GaAuMn (space group Immm); r²SCAN; unsigned quadrupole coupling constant (QCC) of Ga 36.5 MHz; highest Ga NQR frequency 18.5 MHz
Nb4O3N (211) (space group Pm-3m); r²SCAN (remark: perhaps lowered by a distortion); E_surf 0.19 J/m2
SnInSc4C2 (space group P-6m2), keeping the Ti4InSnC2 lattice; GAM; DOS within ~0.2 eV of EF 0.476 states/eV per atom
NbZrGe (space group P4/nmm); r²SCAN; mean Bader effective charge QB of Zr 1.32 e; mean Bader effective charge QB of Nb 0.41 e; mean Bader effective charge QB of Ge -1.73 e
AgNi3Sb8 (space group R-3); r²SCAN; R(450 nm) 64 %; R(550 nm) 67 %; R(633 nm) 66 %; R(650 nm) 65 %
bismuth orthoniobate (space group C2/c); TM; me* 1.10 m_0
Cd2PdLi (space group Fm-3m); r²SCAN; plasma energy ħω_p 8.06 eV; RMS Fermi velocity 11.6 ×10⁵ m/s; λ × ρ0 9.03 ×10⁻¹⁶ Ω m²
GaAuHf (space group P-6m2); r²SCAN; bulk resistivity times mean free path along the axis where the product is largest 39.1 ×10⁻¹⁶ Ω m²
YLa2Te3 (space group Immm); r²SCAN+rVV10; tellurium 5p occupation number per atom 4.4; normalized first moment of the occupied Te 5p projected density of states about EF -4.21 eV
AgIn5Hf2(BO3)8 (space group P63/m); r²SCAN; net magnetic moment μ 0.00 Bohr magnetons per atom
Rh4Ge3Si (space group Pm); r²SCAN; real part of the dielectric constant at a wavelength of 633 nm 17; Im(ε) at 633 nm 18
Co (0001) on an AlF3 (10−10) (rhombohedral trifluoride type) substrate; r²SCAN+rVV10 (remark: this method failed a lab check: a work of adhesion's change between two substrates); work of separation W_sep 0.260 J/m2; W_adh (upper limit 2 × metal surface energy) 0.259 J/m2; wetting angle 154 deg
CmPN2 (space group C2/c); r²SCAN; Cm-site μ_spin magnitude (incl. SO coupling) 6.27 μ_B
In2Pt3 (space group P63/mmc); r²SCAN+SOC (remark: The undoped crystal's own electrons and holes change the coefficient by 10 μV/K or more up to 10²¹ per cm³ at 300 K, up to 10²¹ at 600 K and up to 10²¹ at 900 K, and the second set's often at heavier doping and lower temperature too. Those values, of which some even have their sign reversed, hang on the overlap, and on giving electrons and holes the same relaxation time); S_undoped(300 K) with DOS scattering -3 uV/K; S_undoped(600 K) with DOS scattering -10 uV/K; S_undoped(900 K) with DOS scattering -20 uV/K
In2Zr (space group Fddd); MACE-MPA-0 (machine-learned potential); minimum optical phonon frequency ω_min at the Γ point (imaginary modes negative) 45.27 cm^-1
Ag3SbO4 (space group P4122); HSE06+SOC; thermopower S (undoped, a direction, 600 K) -681 uV/K; thermopower S (undoped, a direction, 900 K) -494 uV/K; intrinsic Seebeck coefficient along the c axis at 600 K -777 uV/K; intrinsic Seebeck coefficient along the c axis at 900 K -549 uV/K
TiK8P4 (space group Fd-3m); r²SCAN+rVV10 shifted to the HSE06 gap; n(0) 2.35; ε∞ 5.53; refractive index at a wavelength of 589 nm 2.90; direct optical absorption onset E_onset at 1 μm⁻¹ 1.64 eV; calculated E_onset − Eg 0.38 eV; direct optical absorption onset E_onset at 10 μm⁻¹ 2.06 eV
MgCa5Te5S (space group Cm); SevenNet-l3i5 (machine-learned potential); polycrystalline transverse sound velocity 2.182 km/s; Debye temperature from elastic wave velocities 232.0 K
A-lanthanum sesquioxide, point defect Cr_La; HSE06; E_ZPL (hole capture, initial charge 0) 2.82 eV; reorganisation energy λ for hole capture by a centre of charge 0 1.59 eV; mean energy of the phonons coupled to hole capture by a centre of charge 0 66 meV; Huang–Rhys factor S (lower bound, hole capture, q = 0) 24.3; classical activation energy for non-radiative capture of a hole by the defect with charge 0 0.24 eV; luminescence peak if a centre of charge 0 captures a hole radiatively 1.23 eV
AgRhSc3 (space group Cmcm); r²SCAN; N_3d(EF) of Sc in states/(eV·Sc atom) 0.63; N_4d(EF) of Rh in states/(eV·Rh atom) 0.25; N_4d(EF) of Ag in states/(eV·Ag atom) 0.080
In5Ag4Sr2 (space group Immm); r²SCAN (remark: metallic, and in good metals electrons carry most of the heat); K/G 2.51; longitudinal speed of sound 3.26 km/s; vt 1.66 km/s; mean sound velocity vm 1.86 km/s; Debye temperature θD 191 K; κL,min 0.44 W/m·K
Sn2PtHf6 (space group P-62m); r²SCAN; ⟨V_Bader⟩(Hf) 17.8 Å³; ⟨V_Bader⟩(Pt) 27.1 Å³; ⟨V_Bader⟩(Sn) 28.7 Å³
WO8P2 (space group C2/m), point defect C_O, Wyckoff 8j, x = 0.11, y = 0.26, z = 0.11; r²SCAN+rVV10 with HSE06 band edges (remark: further charges may be stable); number of unpaired electrons per defect of charge +4 0.00; number of unpaired electrons per defect of charge +2 0.00; number of unpaired electrons per defect of charge +1 1; number of unpaired electrons per defect of charge 0 0.00; number of unpaired electrons per defect of charge -1 1
ordered In0.25Ga0.25Al0.5N (space group R3m), biaxial ε∥ = -2.4%, (0001) plane; PBEsol; ΔE vs. the undeformed cell 18.01 meV/atom; average in-plane normal stress (+ tensile, − compressive) -10.15 GPa
ordered SrZr0.5Ti0.5O3 (space group P4mm); r²SCAN; in-plane electron effective mass m*ab 0.52 m_0
WTi2Zr (space group P4/mmm); r²SCAN; shortest Ti–W distance 2.71 Å; shortest Zr–Ti distance 3.04 Å
Cd2Rb2SeS2 (space group C2/m); r²SCAN+rVV10; calculated direct band gap 1.24 eV
Al3ZnPd4Y2 (space group P-4m2); r²SCAN; unscreened plasma energy of the conduction electrons 5.17 eV; lowest principal unscreened plasma frequency 4.13 eV; lowest plasmon frequency 13.32 eV; −ε′/ε″ (633 nm) 1.3; solar absorptance of an opaque sample 28 %; VLT (10 nm film) 46 %
ordered Sn0.5Ge0.5S2 (space group I-4), biaxial ε∥ = +1.5%, (100) plane; PBEsol; calculated energy gap 2.00 eV
Ni5GeAs (space group P4/mmm), point defect V_Ge⁰, 28-atom supercell; PBEsol+DMFT; maximum long-time d-shell magnetic moment in the paramagnetic phase 0.063 μ_B; max. instantaneous d moment 1.002 μ_B
Hf7BiSi7BO32 (110) (space group Pmm2); r²SCAN+rVV10 (remark: may be polar); E_surf 1.63 J/m2
ZnCoBa2O2S2 (space group P3m1), keeping the Sr2CoZnO2S2 lattice; PBEsol; largest local spin magnetic moment μ_spin 2.215 μ_B